Computed values

Compound	Space group	Method	Result
tetragonal ordered Cd₀.₅Zn₀.₅Te	I4/mcm, No. 140	PET-OMAD-S (machine-learned potential)	cell volume (16 atoms) 395.7 Å³
InAl2P2Sb	P3m1	SevenNet-0 (machine-learned potential)	cell volume (Z = 1) 149.9 Å³
Tb8P2Se7	P-31m	r2SCAN	cell volume (Z = 1) 424.7 Å³; volume per atom 24.98 Å³
orthorhombic GaHgCuSe₃	C222₁, No. 20	r2SCAN	cell volume (Z = 4) 580.3 Å³
TiZr2C2	Immm	HSE06	cell volume (10 atoms) 142.3 Å³
rhombohedral Ti₃SiO₈	R-3, No. 148	PBEsol	cell volume (hexagonal axes, 36 atoms) 322.1 Å³
tetragonal MoK₂OCl₅	I4mm, No. 107	HSE06	cell volume 484.2 Å³; number of formula units Z 2
orthorhombic SnPb₃O₅	Pmc2₁, No. 26	r2SCAN	cell volume 316.4 Å³; number of atoms in the cell 18
PbBrF	P4/nmm	HSE06	cell volume (6 atoms) 139.0 Å³; volume per atom 23.16 Å³
NaCuZrS3	Cmcm	r2SCAN	cell volume 469.7 Å³; number of atoms in the cell 24
monoclinic MoW₄S₁₀	Cm, No. 8	PBE+D3(BJ)	cell volume 520.7 Å³; number of formula units Z 2
cubic Hf₄CF₃	Pm-3m, No. 221	r2SCAN	cell volume (Z = 1) 107.8 Å³; volume per atom 13.48 Å³